Calculated properties

r2SCAN with HSE06 band edges run on monoclinic Ca4LaO(BO3)3 (Cm, No. 8), Mg_La center, in the growth regime where the defect forms most readily finished: defect formation energy at the valence band maximum (q = +2) = 2.03 eV, defect formation energy at the valence band maximum (q = 0) = 2.09 eV, defect formation energy at the valence band maximum (q = -1) = 3.55 eV
r2SCAN run on orthorhombic ordered Cs1.5Li0.5PdH2 (Amm2, No. 38) finished: ΔH_f = -0.22 eV/atom
r2SCAN run on monoclinic Ru5Ir (Cm, No. 8) finished: mean imaginary dielectric constant ε₂ due to interband transitions at wavelengths of 800 to 2500 nm = 39
HSE06 + spin-orbit coupling run on Sr2Sn(Se4)(OH)6·6H2O (P-1) finished: intrinsic carrier concentration n_i at T = 900 K = 3.1e+16 cm^-3
r2SCAN run on tetragonal FeCu2Ga (P4/mmm, No. 123) (remark: doubtful) finished: cell volume per atom = 12.2 Å3/atom
r2SCAN run on cubic MoCr4Al (F-43m, No. 216) finished: 4d-projected local density of states at the Fermi level per eV per molybdenum atom = 0.35, 3d-projected local density of states at the Fermi level per eV per chromium atom = 0.65, 3p-projected local density of states at the Fermi level per eV per aluminum atom = 0.087
HSE06 run on La4Ga2O9 cuspidine (remark: without LO-TO splitting) finished: highest-frequency Γ mode without LO–TO splitting = 770 1/cm
r2SCAN run on orthorhombic Y3Cu4Sn4 (Immm, No. 71) finished: optical dielectric constant (real part, 633 nm) = 6.3, ε″(633 nm) = 18
r2SCAN run on zinc-blende InP (F-43m) finished: shallow-donor binding energy in the hydrogenic effective-mass approximation = 6.5 meV, donor Bohr radius = 86.8 Å, static permittivity ε_s in the screened Coulomb potential of a point charge = 12.7
r2SCAN+rVV10 run on PtTeS/MoSSe bilayer finished: interlayer binding energy = 16.8 meV/Å^2, separation between the two sheets = 3.33 Å
PBEsol run on orthorhombic CaMgC4 (Cmmm, No. 65) finished: CBM effective mass = 0.46 m_0
r2SCAN shifted to the HSE06 gap run on Hf3Pt4Bi4 (I-42m) finished: n_o(589 nm) = 4.75, refractive index n in the crystallographic c direction at λ = 589 nm = 5.13
PBEsol run on cubic ZrCo3 (Pm-3m, No. 221) finished: cell volume per atom = 12.5 Å3/atom
r2SCAN+rVV10 run on rhombohedral Cs3Tl3PbCl8 (R-3m, No. 166) finished: electron DOS effective mass = 0.60 m_0, CB effective density of states at 300 K = 1.2e+19 cm^-3, spacing of the two lowest CBs = 0.58 eV, effective hole mass = 6.3 m_0, effective hole mass for density of states calculations = 9.0 m_0, valence-band effective DOS at 300 K = 6.8e+20 cm^-3
r2SCAN+rVV10 run on glassy tin-antimony-tellurium (10 at.% Sn, 14 at.% Sb and 76 at.% Te) (remark: a learned potential made the glass) finished: material density = 5.907 g/cm3, Young's modulus = 21.718 GPa, average coordination number = 2.650, mean bond distance = 2.924 Å, formation energy per atom = 0.016 eV/atom
PBEsol run on monoclinic Ca3PF3 (P2_1/m, No. 11) finished: ΔH_f = -2.82 eV/atom
r2SCAN+rVV10 run on cubic KRh4As12 (Im-3, No. 204) finished: modulus of rigidity = 80 GPa, Young's modulus = 197 GPa
r2SCAN run on orthorhombic VIr finished: N(E_F) with SOC = 0.43 per eV per atom, cohesive energy E_c including the spin-orbit interaction = 6.11 eV/atom
r2SCAN run on LuBiO3 (R3c), neutral O vacancy finished: change in net spin moment caused by a single vacancy = 0.00 Bohr magnetons
HSE06 run on monoclinic ordered CuInSe0.5S1.5 (C2, No. 5) finished: cell volume per atom = 22.3 Å3/atom
r2SCAN run on Pd2Au3Sn2 (C2/m) finished: reflectance (λ = 450 nm) = 52 %, reflectance (λ = 550 nm) = 64 %, reflectance (λ = 633 nm) = 65 %, reflectance (λ = 650 nm) = 66 %
r2SCAN run on Cu3CrSe4 (P-43m) finished: net magnetization = 0.067 T, spin polarisation at the Fermi level = 97 %
r2SCAN run on tetragonal Ti2NbGe2 (P4/mbm, No. 127) finished: reflectance (λ = 450 nm) = 48 %, reflectance (λ = 550 nm) = 49 %, reflectance (λ = 633 nm) = 50 %, reflectance (λ = 650 nm) = 50 %
r2SCAN+rVV10 run on Sr2MgP2 (Cmc21), (130) surface finished: surface ionisation energy = 3.40 eV